Simulation summary

PET-OMAD-S (machine-learned potential) predicts that AlW [P3m1] has a unit cell volume (Z = 3) of 93.18 Å³. PET-OMAD-S (machine-learned potential) predicts that C54 titanium disilicide [Fddd] has a unit cell volume of 330.9 Å³ and a number of atoms in the cell of 24.